According to r2SCAN+rVV10, C₁₂H₁₂GdNaO₁₂ (C222₁) has an in-plane hole effective mass m*h,∥ of 2.1 m_e, a mdh* of 5.5 m_e, a valence band effective density of states Nv at 300 K of 3.2e+20 cm⁻³, a ΔE to next VB (same spin) of 0.25 eV and a depth of the opposite-spin valence-band top below the VBM of 0.00 eV.